At the rev-vdW-DF2 level, MoTe2 (P-6m2) shows a cell volume V of 87.54 Å³ and a number of formula units Z of 1.